r²SCAN run on YAuSnS3 [Pnma] finished: m_h* along a = 0.40 mₑ, m_h* (∥ c) = 0.66 mₑ, m*_h,b = 1.1 mₑ